First-principles data

At the r2SCAN meta-GGA level, AsGeN₂Ti₄ in P6̄m2 shows a ⟨q_Bader⟩(Ti) of 1.53 e, a ⟨q_Bader⟩(Ge) of -1.10 e, a ⟨q_Bader⟩(As) of -1.22 e and a ⟨q_Bader⟩(N) of -1.91 e.
According to r2SCAN meta-GGA, Ba3Sr4Au4 in Immm has a ⟨q_Bader⟩(Ba) of 1.08 e, a ⟨q_Bader⟩(Sr) of 1.11 e and a ⟨q_Bader⟩(Au) of -1.92 e.
At the r2SCAN meta-GGA level, Mg4IrGa in I4/mcm shows a ⟨q_Bader⟩(Mg) of 1.36 e, a ⟨q_Bader⟩(Ir) of -3.78 e and a ⟨q_Bader⟩(Ga) of -1.66 e.
At the r2SCAN meta-GGA level, Ga₃In₂Sn in C2/c shows a ⟨q_Bader⟩(In) of 0.17 e, a ⟨q_Bader⟩(Ga) of -0.12 e and a ⟨q_Bader⟩(Sn) of 0.01 e.
At the r2SCAN meta-GGA level, tychite (C₄Mg₂Na₆O₁₆S) shows a ⟨q_Bader⟩(Na) of 0.90 e, a ⟨q_Bader⟩(Mg) of 1.78 e, a ⟨q_Bader⟩(C) of 2.38 e, a ⟨q_Bader⟩(S) of 4.03 e and a ⟨q_Bader⟩(O) of -1.40 e.
According to r2SCAN meta-GGA, Al₇AuLa₂ in P4mm has a ⟨q_Bader⟩(La) of 1.40 e, a ⟨q_Bader⟩(Au) of -3.07 e and a ⟨q_Bader⟩(Al) of 0.04 e.
At the r2SCAN meta-GGA level, AlFe₈TaZr₂ in R3m shows a ⟨q_Bader⟩(Zr) of 1.43 e, a ⟨q_Bader⟩(Ta) of 0.70 e, a ⟨q_Bader⟩(Fe) of -0.53 e and a ⟨q_Bader⟩(Al) of 0.65 e.
At the r2SCAN+rVV10 level, I₁₀NiY₆ in P1̄ shows a ⟨q_Bader⟩(Y) of 1.71 e, a ⟨q_Bader⟩(Ni) of -3.02 e and a ⟨q_Bader⟩(I) of -0.73 e.
At the r2SCAN+rVV10 level, C₁₁H₈O₃ in P1̄ shows a ⟨q_Bader⟩(C) of 0.27 e, a ⟨q_Bader⟩(H) of 0.08 e and a ⟨q_Bader⟩(O) of -1.19 e.
According to r2SCAN meta-GGA, Bi₂IO₄Yb in P4/mmm has a ⟨q_Bader⟩(Yb) of 2.20 e, a ⟨q_Bader⟩(Bi) of 1.83 e, a ⟨q_Bader⟩(O) of -1.30 e and a ⟨q_Bader⟩(I) of -0.65 e.
According to r2SCAN meta-GGA, YZr2Cu in Immm has a ⟨q_Bader⟩(Y) of 1.39 e, a ⟨q_Bader⟩(Zr) of 0.09 e and a ⟨q_Bader⟩(Cu) of -1.58 e.
At the r2SCAN meta-GGA level, FeInLa₃S₇ in P6₃ shows a ⟨q_Bader⟩(La) of 1.95 e, a ⟨q_Bader⟩(Fe) of 1.08 e, a ⟨q_Bader⟩(In) of 1.32 e and a ⟨q_Bader⟩(S) of -1.18 e.
At the r2SCAN+U level, Cs3CuZn2F9 in C2/m shows a ⟨q_Bader⟩(Cs) of 0.92 e, a ⟨q_Bader⟩(Cu) of 1.43 e, a ⟨q_Bader⟩(Zn) of 1.50 e and a ⟨q_Bader⟩(F) of -0.80 e.
At the r2SCAN+rVV10 level, C₃H₁₀BF₄N in P2₁/m shows a ⟨q_Bader⟩(C) of 0.25 e, a ⟨q_Bader⟩(H) of 0.13 e, a ⟨q_Bader⟩(B) of 2.52 e, a ⟨q_Bader⟩(N) of -1.09 e and a ⟨q_Bader⟩(F) of -0.86 e.
At the r2SCAN+rVV10 level, C₉H₂₀O₄S₂ in P1̄ shows a ⟨q_Bader⟩(C) of -0.07 e, a ⟨q_Bader⟩(H) of 0.06 e, a ⟨q_Bader⟩(O) of -1.39 e and a ⟨q_Bader⟩(S) of 2.54 e.
At the r2SCAN+rVV10 level, C₇H₈Cl₃N₄ORe in P1̄ shows a ⟨q_Bader⟩(Re) of 2.22 e, a ⟨q_Bader⟩(C) of 0.37 e, a ⟨q_Bader⟩(O) of -0.75 e, a ⟨q_Bader⟩(N) of -0.85 e, a ⟨q_Bader⟩(H) of 0.14 e and a ⟨q_Bader⟩(Cl) of -0.61 e.